DFT results

When sodium thioantimonite in R3m, no. 160 is calculated with r²SCAN, the unit cell volume (hexagonal axes, Z = 3) is 547.3 Å³.
We ran PBEsol+D3 on copper aluminum diselenide in R-3m, no. 166 and found that its unit cell volume (hexagonal axes) is 256.8 Å³ and its number of formula units Z is 3.